Simulation summary

With r2SCAN meta-GGA, we obtain for GaHf$_{5}$Sb$_{3}$ in #193 (remark: metallic, and in good metals electrons carry most of the heat) a bulk over shear modulus of 1.74, a longitudinal sound speed of 4.34 km/s, a transverse sound speed of 2.48 km/s, a mean sound speed of 2.75 km/s, a Debye temperature of 300 K and a minimum lattice thermal conductivity of 0.69 W/(m K).